Computed values

[HSE06] orthorhombic MgZn3Te3Se (Amm2): cell volume = 458.3 Å³, number of formula units Z = 2, volume per atom = 28.64 Å³
[r²SCAN+rVV10] monoclinic KMg2BiSe (P2_1/c): cell volume (40 atoms) = 1187 Å³, volume per atom = 29.68 Å³
[r2SCAN] Hf2AlC MAX phase (P6_3/mmc): cell volume = 132.4 Å³, number of formula units Z = 2
[HSE06] trigonal K3ClBr2 (P-3m1): cell volume = 211.6 Å³, number of formula units Z = 1
[PET-MAD-S 1.6 (machine-learned potential)] Cs3Na2Cl5 (P4/mmm): cell volume = 296.9 Å³, number of formula units Z = 1
[r2SCAN] rhombohedral LuCl3 (R-3c): cell volume (hexagonal axes) = 649.9 Å³, number of atoms in the cell = 24
[r²SCAN+U] rhombohedral CoAl3O6 (R3): cell volume (hexagonal axes, Z = 3) = 255.6 Å³
[r2SCAN] tetragonal Li2NiH4 (P4/mmm): cell volume (Z = 1) = 56.84 Å³
[r2SCAN] Y2ZrPd9 (P4/mmm): cell volume (12 atoms) = 201.0 Å³
[optB88-vdW] TaS2 (R-3m): cell volume (hexagonal axes) = 179.7 Å³, number of formula units Z = 3, volume per atom = 19.97 Å³
[r2SCAN] orthorhombic HfTaGe (Pnma): cell volume (12 atoms) = 216.6 Å³
[r2SCAN] tetragonal Pt2Cu (I4/mmm): cell volume (Z = 2) = 84.35 Å³
[r²SCAN+rVV10] monoclinic K2USnTe4 (P2/m): cell volume (8 atoms) = 289.6 Å³
[PBE] orthorhombic CsCNS (Pnma): cell volume (16 atoms) = 458.1 Å³
[r²SCAN+SOC] Ca2PtAu (Amm2): cell volume = 190.9 Å³, number of atoms in the cell = 8, volume per atom = 23.86 Å³
[HSE06+D3] hexagonal MoSe2 (P6_3/mmc): cell volume = 113.0 Å³, number of atoms in the cell = 6
[r²SCAN+D4] tetragonal Sr3MgIn2 (P4/mmm): cell volume = 205.4 Å³, number of formula units Z = 1, volume per atom = 34.24 Å³
[MACE-MPA-0 (machine-learned potential)] hexagonal Ba3P (P6_3/mcm): cell volume (8 atoms) = 447.3 Å³, volume per atom = 55.91 Å³
[HSE06] orthorhombic MgCd3O4 (Pmmm): cell volume = 98.59 Å³, number of formula units Z = 1
[r2SCAN] hexagonal BaPd2Sn (P6_3/mmc): cell volume = 208.1 Å³, number of atoms in the cell = 8
[r2SCAN] tetragonal In4AlP3Sb2 (I-4m2): cell volume (20 atoms) = 564.2 Å³
[PW91] AuCu2Sn (P-6m2): cell volume (4 atoms) = 73.03 Å³
[SCAN+rVV10] cubic KNiCl3 (Pm-3m) (remark: not the ground state; doubtful): cell volume = 103.2 Å³, number of formula units Z = 1
[PBEsol] monoclinic Ca4FeMn2C5 (C2/m): cell volume (24 atoms) = 379.3 Å³